First-principles data

Crystal	Space group	Theory	Result
Mg<sub>2</sub>BeSe<sub>3</sub> (magnesium beryllium selenide)	Cc, monoclinic	r2SCAN meta-GGA	conventional cell volume (24 atoms) 549.8 Å³; volume per atom 22.91 Å³
SrAgCuSi<sub>2</sub> (strontium silver copper silicide)	I-4m2, tetragonal	SevenNet-l3i5 (machine-learned potential)	conventional cell volume (Z = 2) 191.0 Å³
MgGeO<sub>3</sub>	C2/m, monoclinic	MACE-MPA-0 (machine-learned potential)	conventional cell volume (20 atoms) 226.7 Å³
Ag<sub>3</sub>Al<sub>5</sub>S<sub>9</sub> (silver aluminum sulfide)	P1, triclinic	r2SCAN+rVV10	conventional cell volume 719.8 Å³; number of formula units Z 2
Si4CSn2Ge	Cm	r2SCAN meta-GGA	conventional cell volume (Z = 2) 333.1 Å³
C11H10O3	P21	r2SCAN+rVV10	conventional cell volume (48 atoms) 440.6 Å³; volume per atom 9.180 Å³
Nb2Pd	P4/nmm	DFT (PBEsol)	conventional cell volume 99.50 Å³; number of formula units Z 2; volume per atom 16.58 Å³
GeI<sub>2</sub>	Pnma, orthorhombic	r2SCAN+rVV10	conventional cell volume 433.4 Å³; number of formula units Z 4; volume per atom 36.12 Å³
CoPt<sub>2</sub>Ni intermetallic	Cmmm, orthorhombic	DFT (PBEsol)	conventional cell volume (Z = 4) 206.1 Å³
La<sub>4</sub>RuIr intermetallic	Cmmm, orthorhombic	DFT (PBEsol)	conventional cell volume (12 atoms) 379.2 Å³
Ca<sub>2</sub>Ru<sub>3</sub>B<sub>5</sub> (calcium ruthenium boride)	C2, monoclinic	r2SCAN meta-GGA	conventional cell volume 275.4 Å³; number of atoms in the cell 20
La<sub>2</sub>GeCl<sub>2</sub>	R-3m, rhombohedral	r2SCAN+D3(BJ)	conventional cell volume (hexagonal axes, Z = 3) 458.7 Å³
Ir<sub>2</sub>Pd<sub>2</sub>Co<sub>3</sub>NiSi<sub>4</sub>	Fmm2, orthorhombic	SevenNet-l3i5 (machine-learned potential)	conventional cell volume 605.8 Å³; number of formula units Z 4
ordered Bi<sub>2</sub>Se<sub>0.5</sub>Te<sub>2.5</sub>	C2/m, monoclinic	SevenNet-0 (machine-learned potential)	conventional cell volume (20 atoms) 725.7 Å³
C<sub>14</sub>H<sub>16</sub>O<sub>4</sub>	P-1, triclinic	r2SCAN+rVV10	conventional cell volume 582.8 Å³; number of atoms in the cell 68
BaCaTe4	P4/nbm	HSE06 hybrid DFT	conventional cell volume 420.2 Å³; number of formula units Z 2
BiTaO<sub>4</sub> (bismuth tantalum oxide)	Cmmm, orthorhombic	PET-MAD-S 1.6 (machine-learned potential)	conventional cell volume (Z = 2) 169.3 Å³
La<sub>2</sub>PtO<sub>4</sub> (lanthanum platinum oxide)	I4/mmm, tetragonal	MACE-MPA-0 (machine-learned potential)	conventional cell volume 216.9 Å³; number of formula units Z 2
LiFeF4	P-421m	PBE+U	conventional cell volume 137.2 Å³; number of formula units Z 2
LaGaSe2	Pmc21	HSE06 hybrid DFT	conventional cell volume (Z = 2) 198.0 Å³; volume per atom 24.76 Å³
spinel Co<sub>3</sub>O<sub>4</sub>	-	PET-OMat-S (machine-learned potential)	conventional cell volume (Z = 8) 539.1 Å³; volume per atom 9.627 Å³
Hg<sub>2</sub>CdTe<sub>3</sub> (mercury cadmium telluride)	I4/mmm, tetragonal	DFT (PBEsol)	conventional cell volume (12 atoms) 324.7 Å³
Hg3SSeTe	P3m1, #156	revPBE	conventional cell volume (Z = 1) 193.3 Å³
trirutile CuTa<sub>2</sub>O<sub>6</sub>	-	DFT (PBEsol)	conventional cell volume 204.3 Å³; number of atoms in the cell 18
Sr<sub>3</sub>In<sub>4</sub>Ga<sub>2</sub>As<sub>6</sub> (strontium indium gallium arsenide)	P2/m, monoclinic	r2SCAN meta-GGA	conventional cell volume (60 atoms) 1622 Å³; volume per atom 27.03 Å³
Cs2P4O11	P21212	HSEsol	conventional cell volume (34 atoms) 705.2 Å³
Zn4CuCaBaGe3	P-4m2, #115	DFT (PBEsol)	conventional cell volume 384.1 Å³; number of atoms in the cell 20
LiTaO<sub>2</sub> (lithium tantalum oxide)	P6<sub>3</sub>/mmc, hexagonal	HSE06 hybrid DFT	conventional cell volume (Z = 2) 75.60 Å³; volume per atom 9.450 Å³
YTe<sub>7</sub> (yttrium telluride)	Pm-3m, cubic	r2SCAN meta-GGA	conventional cell volume (Z = 1) 262.0 Å³
FeIn<sub>2</sub>SiSe<sub>6</sub>	C2, monoclinic	r2SCAN+rVV10	conventional cell volume (160 atoms) 4357 Å³
AgTl<sub>2</sub>CrF<sub>6</sub> (silver thallium chromium fluoride)	Fm-3m, cubic	PBE+U	conventional cell volume 680.4 Å³; number of atoms in the cell 40
Ag2SiSTe2	Cmc21	PET-OMat-S (machine-learned potential)	conventional cell volume 660.7 Å³; number of formula units Z 4; volume per atom 27.53 Å³